Compound & Space group & Functional & Result \\
\hline
Sr2NH & P-3m1 & vdW-DF2 & unit-cell volume (4 atoms) 84.02 Å³; volume per atom 21.01 Å³ \\
CeRuAsO & P4/nmm & MACE-MPA-0 (machine-learned potential) & unit-cell volume (8 atoms) 134.5 Å³ \\
ThNiP & I4$_{1}$md & r²SCAN & unit-cell volume 219.5 Å³; number of formula units Z 4 \\
B20 PtAl & P213 & revPBE+D3 & unit-cell volume (Z = 4) 112.9 Å³; volume per atom 14.11 Å³ \\
Ba$_{2}$CPNIBr & Pm & MACE-MPA-0 (machine-learned potential) & unit-cell volume (Z = 2) 463.0 Å³ \\
Mg$_{2}$FeO$_{4}$ & Fd$\bar{3}$m & r²SCAN+U & unit-cell volume (56 atoms) 584.1 Å³; volume per atom 10.43 Å³ \\
LiAlZr2O6 & P4/mmm & GGA-PBEsol & unit-cell volume 130.7 Å³; number of atoms in the cell 10 \\
BaSr3S6 & Imm2 & PET-OMat-S+D3(BJ) (machine-learned potential) & unit-cell volume 512.8 Å³; number of atoms in the cell 20 \\
Ce$_{2}$RhGe & P2$_{1}$/m & MACE-MPA-0 (machine-learned potential) & unit-cell volume 187.8 Å³; number of atoms in the cell 8 \\
NaPrTc$_{2}$O$_{6}$ & Pmn2$_{1}$ & r²SCAN & unit-cell volume 236.4 Å³; number of atoms in the cell 20 \\
Y$_{5}$Co$_{5}$Ga & Cmcm & r²SCAN & unit-cell volume (Z = 4) 872.1 Å³; volume per atom 19.82 Å³ \\
SnHgAg2SeS3 & No. 8 & HSEsol & unit-cell volume 394.2 Å³; number of formula units Z 2 \\
La$_{6}$TcO$_{12}$ & R$\bar{3}$ & r²SCAN & unit-cell volume (hexagonal axes, Z = 3) 910.3 Å³ \\
Al$_{4}$PAs$_{3}$ & Pmm2 & PET-MAD-S 1.6 (machine-learned potential) & unit-cell volume (8 atoms) 178.5 Å³ \\
Na$_{2}$InI$_{3}$ & Immm & AM05 & unit-cell volume 446.0 Å³; number of atoms in the cell 12 \\
YAgAl$_{3}$ & I$\bar{4}$m2 & r²SCAN & unit-cell volume 195.8 Å³; number of atoms in the cell 10 \\
Sr$_{3}$Ca$_{2}$Bi$_{2}$O$_{2}$ & P$\bar{4}$m2 & r²SCAN0 & unit-cell volume 242.0 Å³; number of formula units Z 1; volume per atom 26.89 Å³ \\
AuAlClBr3 & P1 & rVV10 & unit-cell volume (6 atoms) 184.8 Å³ \\
FePdTe4 & P2/m & GGA-PBEsol & unit-cell volume 137.6 Å³; number of formula units Z 1 \\
Cs$_{2}$Cd$_{2}$SnTe$_{4}$ & C2/m & r²SCAN+rVV10 & unit-cell volume 677.7 Å³; number of atoms in the cell 18 \\
Mn$_{4}$AlGa$_{3}$Ge$_{4}$ & I4mm & PET-OMat-S (machine-learned potential) & unit-cell volume 361.8 Å³; number of formula units Z 2; volume per atom 15.08 Å³ \\
CaZn$_{3}$Se$_{4}$ & P$\bar{4}$3m & HSE & unit-cell volume 207.9 Å³; number of formula units Z 1 \\
Mg$_{3}$Hg$_{2}$S$_{5}$ & I$\bar{4}$m2 & PET-MAD-S 1.6 (machine-learned potential) & unit-cell volume 480.8 Å³; number of formula units Z 2 \\
SnPbMg$_{2}$SeTe$_{3}$ & Pm & SevenNet-l3i5 (machine-learned potential) & unit-cell volume (8 atoms) 270.2 Å³ \\
orthorhombic SiS$_{2}$ & - & PBE+D3(BJ) & unit-cell volume (12 atoms) 284.1 Å³ \\
CaMg2La & Fm-3m & PET-OMAD-S (machine-learned potential) & unit-cell volume 481.3 Å³; number of atoms in the cell 16 \\
CoSbS & Pca2$_{1}$ & r²SCAN+rVV10 & unit-cell volume 197.0 Å³; number of formula units Z 4; volume per atom 16.42 Å³ \\
Hg4ZnBeTeSe5 & No. 8 & r²SCAN & unit-cell volume 642.7 Å³; number of atoms in the cell 24 \\
PbHg$_{4}$Se$_{2}$Te$_{3}$ & R3m & GGA-PBEsol & unit-cell volume (hexagonal axes) 1022 Å³; number of atoms in the cell 30; volume per atom 34.06 Å³ \\
CrTa$_{3}$N$_{6}$ & P$\bar{1}$ & r²SCAN & unit-cell volume 960.8 Å³; number of formula units Z 8 \\
TiNbPt$_{3}$Al$_{3}$ & Pmm2 & PET-OMat-S (machine-learned potential) & unit-cell volume 125.7 Å³; number of formula units Z 1 \\
BeZn$_{2}$SeTe$_{2}$ & P6$_{3}$mc & r²SCAN & unit-cell volume (Z = 2) 295.6 Å³; volume per atom 24.64 Å³ \\